Crystal & Symmetry & System & Functional & Remark & Result \\
\hline
rhombohedral BaRuF$_{6}$ & No. 166 & - & r²SCAN & - & volume per atom 15 A^3/atom \\
tetragonal ordered YAs$_{0.8}$P$_{0.2}$ & No. 87 & - & r²SCAN & - & Re ε$_{r}$ at 633 nm wavelength 8.2; imaginary part of the dielectric function at 633 nm 10 \\
tetragonal NbRu$_{2}$Pt & No. 123 & - & r2SCAN+SOC & - & DOS within ~0.4 eV of E$_{F}$ 0.723 states/eV per atom \\
AgSc5S8 & F-43m & - & GW (G0W0 from r2SCAN) & - & calculated electronic band gap 2.8 eV \\
Ca3Ru2Zn9 & Immm & - & r²SCAN & - & resistivity × MFP, worst axis 60.5 ×10⁻¹⁶ Ω m² \\
pseudobrookite-type Sc$_{2}$TiO$_{5}$ & - & - & r²SCAN & - & phonon free energy at 50 K 71 meV atom⁻¹; phonon free energy at 100 K 70 meV atom⁻¹; phonon free energy at 200 K 64 meV atom⁻¹; phonon free energy at 298 K 50 meV atom⁻¹; phonon free energy at 600 K -26 meV atom⁻¹; phonon free energy at 1000 K -183 meV atom⁻¹ \\
AgHg2PdF8 & P2/m & - & HSE06 & - & calculated electronic band gap 1.9 eV \\
tetragonal ErVO$_{4}$ & No. 88 & absolute temperature 300 K & r²SCAN & - & lattice component of thermal conductivity (κ$_{l}$) 6.6 W/mK; lattice contribution to thermal conductivity in the isotopically pure limit 6.6 W/mK; lattice thermal conductivity at a grain size of 100 nm 4.5 W/mK; lattice component of thermal diffusivity 2.5 mm²/s; constant-volume volumetric heat capacity ρc_v 2.67 MJ/(m³ K); specific-heat-weighted anharmonic phonon linewidth in percent of frequency 1.7 \\
orthorhombic Sr$_{2}$Pt$_{2}$Sb & No. 71 & - & r2SCAN+rVV10 & - & bulk modulus 82 GPa \\
alpha-BeI2 & Ibam & self-trapped hole & r2SCAN+rVV10 & - & self-trapping energy E$_{ST}$ 0.20 eV; height of the level above the top of the valence band 0.85 eV; lattice distortion energy 0.65 eV \\
(001) orthorhombic HfTaAs surface & No. 62 & - & r²SCAN & - & surface formation energy 1.9 J/m^2 \\
CsNaAu2 & Pnma & - & r²SCAN & - & formation enthalpy -0.3 eV/atom \\
TiNb2O7 & Cm & O vacancy, site 2a at 0.54 0 0.55, in the growth that favours it most & r2SCAN with HSE06 band edges & further charges may be stable; By its imaginary polar vibration the perfect crystal would distort at 0 K, and these numbers are for the undistorted form & formation energy with the Fermi level at midgap -1.95 eV \\
trigonal SrMgCu$_{2}$Zn$_{2}$ & No. 164 & - & r²SCAN & - & volume per atom 19 A^3/atom \\
monoclinic C$_{6}$H$_{6}$BrClKNO$_{3}$S & No. 14 & - & r2SCAN+rVV10 & - & energy above the convex hull 347 meV atom⁻¹; E$_{coh}$ 4.45 eV/atom; D$_{calc}$ 2.16 g/cm3 \\
güggenite (Cu$_{2}$MgO$_{3}$) & - & - & r²SCAN & - & D$_{calc}$ 5.57 g/cm3; formation energy with respect to competing phases 34 meV atom⁻¹; E$_{coh}$ 4.47 eV/atom \\
orthorhombic Cs$_{2}$TiOF$_{4}$ & No. 63 & - & r²SCAN & - & V$_{zz}$ at the Ti nucleus 1.60 ×10²¹ V/m²; asymmetry parameter η of the Ti EFG tensor 0.33; abs(C$_{Q}$) for Ti 9.56 MHz; highest-frequency Ti NQR line 2.03 MHz; V$_{zz}$ at the O nucleus -0.90 ×10²¹ V/m²; asymmetry parameter η of the O EFG tensor 0.43 \\
tetragonal In$_{2}$SnSe$_{4}$ & No. 111 & - & r2SCAN+rVV10 & - & shortest In–Se bond length 2.61 Å; shortest Sn–Se bond length 2.88 Å \\
Ti3Ni4Sb4 & I-42m & (101) surface, ending in half a plane of Sb over Ni, from the bulk band edges & HSE06 & - & surface ionization energy 4.8 eV \\
amorphous Si oxynitride with 42% N & - & - & r2SCAN+rVV10 & a learned potential made the glass; the cells have voids; this method failed its lab check; its conductivities tend to be low & κ at 300 K in the Allen-Feldman model 1.03 W/mK; thermal diffusivity D at T = 300 K 0.570 mm²/s \\
Mg12In5Ga2 & C2/m & - & r²SCAN & - & shortest Mg–Ga bond length 2.85 Å; shortest Mg–In bond length 2.94 Å \\
Sm3AlGeS7 & P63 & - & HSE06 & - & D$_{calc}$ 4.84 g/cm3; formation energy with respect to competing phases 52 meV atom⁻¹ \\
chalcopyrite AgGaS$_{2}$ & No. 122 & +1.6% biaxial strain parallel to (110) & PET-OMat-S (machine-learned potential) & - & strain energy 3.553 meV atom⁻¹; average of the two in-plane principal stresses (tension taken as positive) 1.595 GPa \\
tetragonal Y$_{2}$IrPt$_{3}$Si$_{4}$ & No. 115 & - & r²SCAN & - & Fermi-level density of states 0.37 per eV per atom \\
Ta3S4 & P63/m & Cl substituting for S (6-fold site), 1 in 16 & r²SCAN & - & substitution energy E$_{sub}$ 1.4 eV \\
triclinic La$_{6}$OsCl$_{10}$ & No. 2 & - & r2SCAN+rVV10 & - & second-order elastic constant C$_{45}$ 2.1 GPa; second-order elastic constant C$_{46}$ 0.6 GPa; second-order elastic constant C$_{56}$ 2.2 GPa \\
hexagonal Dy$_{3}$CuSnS$_{7}$ & No. 173 & - & HSE06 & 4f levels left out & calculated electronic band gap 2.5 eV \\
tetragonal IrZn$_{3}$ & No. 139 & - & r²SCAN & metallic, and in good metals electrons carry most of the heat & ratio of bulk modulus to shear modulus 2.99; longitudinal wave speed c$_{L}$ 4.52 km/s; transverse speed of sound 2.18 km/s; Debye velocity 2.45 km/s; characteristic Debye temperature Θ 305 K; minimum lattice thermal conductivity κ$_{min}$ 0.87 W/mK \\
LaNi4Si & Cmmm & (010) surface, ending in Ni over 2 Ni and, on the other side, ending in LaSi over Ni & r²SCAN & - & mean surface energy γ 1.71 J/m^2; tensile surface stress averaged over both faces and all in-plane directions 1.5 N/m \\
cubic ScRh$_{3}$ & No. 221 & in the unit cell of TaRh$_{3}$ & PBEsol & without LO-TO splitting & highest phonon wavenumber at q = 0 (without LO–TO splitting) 260 cm^-1 \\
monoclinic ordered Cd$_{0.5}$Zn$_{0.5}$Te$_{0.25}$Se$_{0.75}$ & No. 5 & - & r2SCAN+rVV10 & - & bulk modulus 57 GPa \\
trigonal CsMgScBr$_{6}$ & No. 149 & - & r2SCAN+rVV10 & - & effective mass of conduction electrons within the a–b plane 16 m_e; effective electron mass in the c direction 43 m_e \\